DFT results

Crystal & Symmetry & System & Functional & Work function Φ [eV] \\
\hline
HoPdIn & #189 & (11$\bar{2}$0)-oriented surface, 2 In termination above 3 Pd & DFT-r2SCAN & 3.97 \\